amorphous HfSiO4, interstitial Al, mean over sites, Fermi level at the valence band's top, against fcc Al by r2SCAN meta-GGA (remark: the same calculation in HSE06 failed its lab check; a learned potential made the glass) → E_f (q = +3) -7.92 eV, E_f (q = +2) -4.85 eV, E_f (q = +1) -2.08 eV
amorphous TeO2, F on O's site, mean over sites, Fermi level at the valence band's top, against F2 molecules and O2 molecules by HSE06 hybrid DFT (remark: this method failed its lab check; a learned potential made the glass; the carrier often lies away from the defect) → E_f (q = -1) 1.82 eV
amorphous Al–Mg–O (28.6 at.% Al, 14.3 at.% Mg and 57.1 at.% O), chlorine substitutional on oxygen, avg. over sites, EF = 0 at the VBM, Cl₂ and O₂ molecule references by HSE06 hybrid DFT (remark: this method failed its lab check; a learned potential made the glass) → E_f (q = +1) 0.45 eV
amorphous Hf–O (33.3 at.% Hf and 66.7 at.% O), europium substitutional on hafnium, mean over sites, Fermi level at the valence band's top, against distorted bcc Eu and hcp Hf by r2SCAN meta-GGA (remark: the same calculation in HSE06 failed its lab check; a learned potential made the glass) → E_f (q = 0) 4.36 eV, E_f (q = -1) 4.70 eV, E_f (q = -2) 7.82 eV